First-principles data

* Fe3Ni (space group Cmmm): PBEsol unit-cell parameter b 3.904 angstrom, cell length c 7.838 angstrom, density ρ 8.518 g/cm³, average nearest-neighbor distance ⟨dNN⟩ 2.417 angstrom, closest atom–atom distance 2.413 angstrom
* germanium monosulfide (GeS), atomically thin sheet, +1.5% uniaxial strain along a shortest lattice vector: PBE (remark: doubtful) unit-cell parameter b 4.424 angstrom